{"formula": "HgSn2As2", "sg": "R-3m", "xc": "r²SCAN+rVV10", "net magnetization [μ_B/atom]": 0.00}
{"formula": "La3ZnN", "case": "(11-20) film, around 11 Å in thickness, indices relative to the ordered structure's axes, outermost La exchanged for Nd", "xc": "PBEsol", "net magnetization [μ_B/atom]": 0.51}
{"formula": "HfMnAs", "sg": "Pnma", "xc": "r2SCAN", "net magnetization [μ_B/atom]": 0.00}
{"formula": "Gd6TeO12", "sg": "R-3", "xc": "r2SCAN", "net magnetization [μ_B/atom]": 0.00}